Within r²SCAN+rVV10, PuAc2Rb3Te6 [C2/m] is found to have an effective density of states for holes at T = 300 K of 1.2e+20 per cm³, a spacing between the uppermost valence band and the next one of like spin of 0.00 eV and an energy distance to the opposite-spin VBM of 0.43 eV.

Within r2SCAN, Rb2NaCrH6 [Fm-3m] is found to have an average spin moment per Cr atom including induced moments of 3 μ_B.

Within rVV10, ZrSn3SSe7 [Cm] (remark: without LO-TO splitting) is found to have a highest-frequency Γ mode without LO–TO splitting of 309 cm⁻¹.

K_i at the SiO2/4H-SiC(0001) interface (0.58 x 10^14 cm^-2) was studied in r2SCAN (remark: an idealized interface; this method failed its lab check), where its impurity segregation energy at the interface with respect to the 4H-SiC bulk equals -12.65 eV and its dopant-induced potential step at the SiO2/SiC interface (positive when SiO2 bands rise relative to SiC) equals -1.27 eV.

Within r2SCAN, In4PtPdSr2 [Amm2] (remark: metallic, and in good metals electrons carry most of the heat) is found to have a Pugh ratio (K/G) of 2.02, a compressional wave velocity of 3.42 km/s, a shear wave velocity of 1.87 km/s, an average elastic wave velocity vm of 2.08 km/s, a Debye temperature θD of 213 K and a glass limit of κ_lat of 0.47 W/(m·K).

Within PBEsol+DMFT at 600 K, ilmenite-type manganese metastannate is found to have a magnetic-ion PDOS normalized to the total DOS at the poorer DMFT gap edge (0 when the gap is absent or determined by a wide band) of 0.00 %.

FeCrTa2 [Cmcm] was studied in r2SCAN, where its magnitude of the spin contribution to the iron magnetic moment in the presence of SOC equals 1.64 μ_B and its net spin moment μS from a spin-orbit calculation equals 1.19 μB per formula unit.

Al9Ni [P4/mmm] was studied in r2SCAN, where its formation energy from the elements equals -0.1 eV/atom.

Within r2SCAN, GaBaLiF6 [P312] is found to have a main component Vzz of the EFG tensor at Li of 0.00 ×10²¹ V/m², a main component Vzz of the EFG tensor at Ba of -9.13 ×10²¹ V/m², a η of the EFG at Ba of 0.00, a size of the Ba NMR quadrupolar coupling CQ of 52.1 MHz, a highest Ba NQR frequency of 26.0 MHz and a main component Vzz of the EFG tensor at Ga of -0.23 ×10²¹ V/m².

Mg4CuZn [I422] was studied in PBEsol (remark: doubtful), where its near-Fermi-level density of states (DOS, window half-width ≈ 0.2 eV) equals 0.302 states/eV per atom.

Al2CuCo2 [I4mm] was studied in PET-OMat-S (machine-learned potential), where its V/N equals 12 Å³/atom.

Within r²SCAN shifted to the HSE06 gap with spin–orbit coupling, BiSnSbO6 [P-31c] is found to have a direct optical absorption onset E_onset at 1 μm⁻¹ of 3.48 eV, a calculated offset of the absorption onset above the band gap of 0.41 eV, a direct optical absorption onset E_onset at 10 μm⁻¹ of 3.84 eV, a linear absorption coefficient (direct transitions, 589 nm) of 0.00 per μm and an ideal solar cell efficiency for a 0.5 μm thick absorber with direct absorption only of 1.2 %.